ZrHf2ScC2N2 in Pmma by r2SCAN => net magnetic moment 0.00 μB/formula unit
Zn4MgSrP4 in P2_1/m by r2SCAN => net magnetic moment 0.00 μB/formula unit
C14 Laves phase Tc2Sc by PBEsol => net magnetic moment 0.00 μB/formula unit
K3NaSn4O6 in R3 by HSE06 => net magnetic moment 0.00 μB/formula unit
Bi3ZrGe6O18 in P3 by r2SCAN => net magnetic moment 0.00 μB/formula unit
Pd3La3Ge in Imm2 by r2SCAN => net magnetic moment 0.00 μB/formula unit
Pt4Y3Ge6 in P2_1/m by r2SCAN => net magnetic moment 0.00 μB/formula unit
SnPbLi5 in R3m by r2SCAN => net magnetic moment 0.00 μB/formula unit
PdCo2Mn in P3m1 by r2SCAN (remark: another spin order may be lower) => net magnetic moment 7.97 μB/formula unit
Na2B2S5 in Cmcm by PBE => net magnetic moment 0.00 μB/formula unit
Y2Co2I in P63/mmc by r2SCAN (remark: the magnetic order is undecided) => net magnetic moment 2.80 μB/formula unit
Co10TiNb in R-3 by r2SCAN (remark: doubtful; another spin order may be lower) => net magnetic moment 13.28 μB/formula unit
Hf5Si3B in P63/mcm by r2SCAN => net magnetic moment 0.00 μB/formula unit
Ni6Pd3Fe2Mn in Pm by r2SCAN (remark: another spin order may be lower) => net magnetic moment 15.51 μB/formula unit
ScSeS in Pnma by r²SCAN+rVV10 => net magnetic moment 0.00 μB/formula unit
FeMn2As in F-43m by r2SCAN (remark: doubtful; other calculations of this phase find no net moment) => net magnetic moment 3.0 μB/formula unit
In2NiTe4 in P1 by r²SCAN+rVV10 => net magnetic moment 0.00 μB/formula unit
ZrScYB6 in P6mm by r2SCAN => net magnetic moment 0.00 μB/formula unit
CoCeSi3 in I4mm by r2SCAN => net magnetic moment 0.00 μB/formula unit
BaPdP2O7 in C2/m by r²SCAN+rVV10 => net magnetic moment 0.00 μB/formula unit
Pt2Pd3Ge2V3 in P3m1 by MS2 (remark: another spin order may be lower) => net magnetic moment 6.74 μB/formula unit
TiAg15 in P4/mmm by r2SCAN => net magnetic moment 0.00 μB/formula unit
Bi12NiO20 in C2 by r²SCAN+U => net magnetic moment 4.00 μB/formula unit
Ta2Sb in P4/nmm by r²SCAN+rVV10 => net magnetic moment 0.00 μB/formula unit
GaNiLi2O4 in P-1 by r²SCAN+U => net magnetic moment 0.00 μB/formula unit
AuBa6N3 in P2_1/m by r²SCAN+rVV10 => net magnetic moment 0.44 μB/formula unit
GeS in Cmc21 by r²SCAN+rVV10 => net magnetic moment 0.00 μB/formula unit
tetrataenite (FeNi) by PBEsol => net magnetic moment 3.20 μB/formula unit
RhSrO3 in Pnma by r2SCAN => net magnetic moment 1.0 μB/formula unit
SnBa3Te4Br2 in Cmc2_1 by r2SCAN => net magnetic moment 0.00 μB/formula unit
Zn2NH2F3 in C2 by HSE06 => net magnetic moment 0.00 μB/formula unit
Be3Ni in Pmma by r2SCAN => net magnetic moment 0.00 μB/formula unit